Computed values

With r2SCAN meta-GGA, we obtain for HfPt2O6 (space group P-31m, No. 162) a DOS effective mass md* of the conduction band of 2.6 m_0, an effective conduction band density of states (300 K) of 1e+20 cm⁻³, a splitting between the lowest and second-lowest conduction bands of 0.00 eV, an effective mass of holes of 3.5 m_0, a DOS effective mass m*_DOS (holes) of 12 m_0 and a Nv at 300 K of 1e+21 cm⁻³.